DFT results

r²SCAN run on Al4Au3PdBa2 (space group P-4m2, No. 115) finished: elastic stiffness constant C11 = 123 GPa, elastic stiffness constant C12 = 40.7 GPa, elastic stiffness constant C13 = 57.2 GPa, elastic stiffness constant C33 = 80.1 GPa, elastic stiffness constant C44 = 22.8 GPa, elastic stiffness constant C66 = 11.1 GPa
r2SCAN with HSE06 band edges run on LaLuO3 (space group Pnma), Zr on Lu's site, in the growth that favours it most (remark: further charges may be stable) finished: defect formation energy with E_F halfway between the VBM and CBM = -1.15 eV